At the r²SCAN+D3(BJ)-ATM level, Bi3AsS3Te3 (Pm) shows a hole effective mass (harmonic mean over directions) of 0.255 m0.

At the GLLB-SC level, Pb2Cd2SSe3 (P3m1) shows a hole effective mass (harmonic mean over directions) of 0.643 m0.